First-principles data

r²SCAN predicts that Na3BiCr2S6 (C2/m) has a size of the spin moment per chromium atom with spin-orbit interaction included of 2.83 μB and a total spin magnetic moment with spin-orbit coupling of 5.99 μB per formula unit.
r²SCAN+rVV10 predicts that RbSmS2 (10-14) on Cu2O (110) has a work of separation per unit area of 1.21 J/m², a shortest interfacial contact distance of 2.10 Å and an interface dipole potential of -1.64 eV.